Simulation summary

r²SCAN run on Pb3Hf2O10 (space group P21/c) finished: total magnetic moment = 0.00 μB/formula unit
PBEsol+SOC run on GdHfN2 (space group R-3m) (remark: other calculations of this phase find no net moment) finished: total magnetic moment = 6.81 μB/formula unit
AM05 run on Co5Fe3Mn2 (space group P4/mmm) (remark: another spin order may be lower) finished: total magnetic moment = 8.43 μB/formula unit
HSE run on Na2K4O3 (space group C2/m) finished: total magnetic moment = 0.00 μB/formula unit